Simulation summary

We ran r²SCAN on CsRh(HF2)F4 (space group P-1) and found that its average QTAIM charge of Cs is 0.96 e, its average QTAIM charge of Rh is 2.01 e, its average QTAIM charge of H is 0.74 e and its average QTAIM charge of F is -0.62 e.